First-principles data

VB2 [R-3m] by HSE06 => volume of the conventional unit cell (hexagonal axes) 146.4 Å³, number of formula units Z 6
Cd5Hg5Te2S8 [P2_1, No. 4] by r2SCAN => unit cell volume 1094 Å³, number of atoms in the cell 40
B20 RhGe [P2_13, No. 198] by SevenNet-0 (machine-learned potential) => volume of the unit cell (8 atoms) 120.5 Å³, volume per atom 15.07 Å³
GaRhCoSc [F-43m, No. 216] by r2SCAN => cell volume (Z = 4) 226.1 Å³, volume per atom 14.13 Å³
RbTlI2O6 [R3m, No. 160] by r2SCAN => volume of the unit cell (hexagonal axes, 30 atoms) 558.3 Å³
Gd3ScO6 [R-3] by r2SCAN => unit-cell volume (hexagonal axes) 880.2 Å³, number of atoms in the cell 60, volume per atom 14.67 Å³
HfZr3O8 [P1] by PBE => unit cell volume 143.3 Å³, number of formula units Z 1
Sb2STeI2 [Pmn2_1, No. 31] by PBE+D3(BJ) => unit cell volume (Z = 2) 379.8 Å³, volume per atom 31.65 Å³
CuNi [P-6m2, No. 187] by r2SCAN => cell volume (2 atoms) 21.80 Å³
Nb4ZnSnC2 [P-6m2] by SevenNet-0 (machine-learned potential) => unit cell volume (8 atoms) 124.1 Å³
EuI2 [Pbca] by PET-OMat-S+D3(BJ) (machine-learned potential) => unit cell volume 932.2 Å³, number of formula units Z 8
NbAs [I4_1md, No. 109] by r2SCAN => unit cell volume 140.6 Å³, number of formula units Z 4, volume per atom 17.58 Å³
Ag2SCl6 [C2/m, No. 12] by PBEsol => unit cell volume 405.3 Å³, number of formula units Z 2, volume per atom 22.52 Å³
demicheleite-(Cl) (BiSCl) [Pnma] by LAK => volume of the conventional unit cell 335.8 Å³, number of atoms in the cell 12
MgScSi [P4/nmm, No. 129] by r2SCAN => unit cell volume (6 atoms) 115.2 Å³
C18H32Cl2CoN12O4 [P-1, No. 2] by r2SCAN+rVV10 => cell volume V 665.2 Å³, number of formula units Z 1
Sr2YPt4Zn3 [P-4m2] by r2SCAN => volume of the unit cell 210.1 Å³, number of formula units Z 1
In2IBr [P4/mmm] by PBE => unit-cell volume 163.9 Å³, number of formula units Z 1
MoZrSb [Pnma, No. 62] by r2SCAN => unit cell volume (Z = 4) 242.8 Å³
NbSi6C5Ge2 [R3m, No. 160] by PBEsol => volume of the unit cell (hexagonal axes) 556.3 Å³, number of formula units Z 3, volume per atom 13.25 Å³
Ta3Mo [P4/mmm] by HSE06 => unit cell volume (Z = 1) 69.04 Å³
Ga2Ni6Dy3 [Im-3m, No. 229] by r2SCAN+rVV10 => volume of the unit cell (44 atoms) 675.4 Å³, volume per atom 15.35 Å³
BeSiP2 [Pna21] by r2SCAN+rVV10 => conventional cell volume (16 atoms) 265.8 Å³
NbBSe [R-3m, No. 166] by rVV10 => unit cell volume (hexagonal axes) 278.0 Å³, number of atoms in the cell 18, volume per atom 15.44 Å³
Sn2V2Y [I4/mmm, No. 139] by HSE06 => conventional cell volume (Z = 2) 204.6 Å³
RuNiLaBaO6 [I-4, No. 82] by PBEsol => cell volume 243.2 Å³, number of formula units Z 2, volume per atom 12.16 Å³
InOF [Fddd, No. 70] by r2SCAN+rVV10 => unit cell volume (Z = 16) 600.3 Å³
FeKO2 [R-3m, No. 166] by r2SCAN+U => unit cell volume (hexagonal axes, 12 atoms) 150.4 Å³
ZrHfO2Se2 [Pmm2, No. 25] by MACE-MPA-0 (machine-learned potential) => unit cell volume 122.1 Å³, number of atoms in the cell 6
Ti2WTaS8 [P3m1, No. 156] by r2SCAN+D3(BJ) => volume of the conventional unit cell 227.6 Å³, number of formula units Z 1
ZrWN [Cm] by vdW-DF-C09 => unit cell volume (Z = 6) 245.6 Å³
Ni2HfB4 [Immm, No. 71] by r2SCAN => unit cell volume (Z = 2) 124.7 Å³